DFT results

Within r²SCAN+rVV10, CdIn6SnTe8Se4 (P1) is found to have a total magnetic moment per formula unit of 0.00 μB.
Fe5Sn (P-3m1) was studied in GGA-PBEsol, where its total magnetic moment equals 11.14 μB/formula unit.
GeH3AsO6 (P6_3) was studied in r²SCAN+rVV10, where its total magnetic moment per formula unit equals 0.00 μB.
Within GGA-PBE, YSF (P6_3/mmc) is found to have a net magnetic moment of 0.00 μB per formula unit.
Hf2ZrCo3Ni3Ga3 (Imm2) was studied in r²SCAN (remark: another spin order may be lower), where its magnetic moment per formula unit equals 5.96 μB.
Within r²SCAN+rVV10, KAlPo2 (I4/mcm) is found to have a net moment of 0.00 μB/formula unit.
Li5Ni3Co2O10 (P-1) was studied in r²SCAN+U, where its magnetic moment per formula unit equals 0.00 μB.
Within r²SCAN+rVV10, La3As2O (Pnma) is found to have a net magnetic moment of 0.00 μB per formula unit.
Within r²SCAN, VCrSi4 (Cmmm) (remark: the magnetic order is undecided) is found to have a magnetic moment of 0.57 μB per formula unit.
Cs2TaNiAs2 (P-4m2) was studied in r²SCAN+rVV10, where its magnetic moment per formula unit equals 0.69 μB.
BaMgAsH (P4/nmm) was studied in r²SCAN, where its total magnetic moment per formula unit equals 0.00 μB.
Fe2Pt3Cu2 (C2/m) was studied in GGA-PBEsol (remark: another spin order may be lower), where its total magnetic moment equals 6.47 μB per formula unit.
La2PN4 (Pnma) was studied in r²SCAN, where its magnetic moment equals 0.94 μB per formula unit.
RbScS2 (R-3m) was studied in r²SCAN+rVV10, where its net moment m per formula unit equals 0.00 μB.
Within WC, NpCo2Si2 (I4/mmm) (remark: not the ground state) is found to have a total spin moment per formula unit of 3.76 μB.
Ca2AsVO6 (I4/m) was studied in GGA-PBE (remark: doubtful: the run may have ended in a false, metastable or unconverged electronic or spin state; another spin order may be lower), where its magnetic moment equals 1.89 μB/formula unit.
CsBrF2 (R-3m) was studied in r²SCAN+rVV10, where its total spin moment per formula unit equals 0.00 μB.
Within optB88-vdW, CoNi2Pd (P2/m) (remark: another spin order may be lower) is found to have a total spin moment of 3.34 μB per formula unit.
Within HSE, Cr2PdTe6 (P-31m) (remark: other calculations of this phase find no net moment) is found to have a net moment per formula unit of 5.41 μB.
Within r²SCAN+U+rVV10, NaTl3Mn2Cl9 (P-3m1) is found to have a total spin moment per formula unit of 9.0 μB.
NbO2 (P2_1/c) was studied in r²SCAN+rVV10, where its magnetic moment equals 0.00 μB per formula unit.
Within r²SCAN, Cu2Be2GeO5 (P1) is found to have a magnetic moment per formula unit of 0.00 μB.
V3AsSe3 (Cm) was studied in r²SCAN+rVV10, where its total spin moment per formula unit equals 0.00 μB.
Within GGA-PBEsol, ZrWMo (Imma) is found to have a magnetic moment per formula unit of 0.00 μB.
Mo31SiS64 (P-6m2) was studied in r²SCAN+rVV10, where its total magnetic moment per formula unit equals 0.00 μB.
Within r²SCAN, GeF2 (P2_12_12_1) is found to have a net magnetic moment of 0.00 μB per formula unit.
Within r²SCAN, CrNi9Sn2 (P4/mmm) is found to have a total magnetic moment of 1.87 μB per formula unit.
CrMnO4 (Cmmm) was studied in GGA-PBEsol (remark: other calculations of this phase find no net moment), where its net moment per formula unit equals 0.93 μB.
Within r²SCAN, CoNiCu5 (C2/c) (remark: another spin order may be lower) is found to have a net moment per formula unit of 2.12 μB.
Within r²SCAN+U, CsCrF3 (C2/c) is found to have a total spin moment of 0.00 μB/formula unit.
Within r²SCAN, TaCoRh2 (P4/mmm) is found to have a magnetic moment of 1.6 μB per formula unit.
Within r²SCAN, BaThF6 (P-6m2) is found to have a total spin moment per formula unit of 0.00 μB.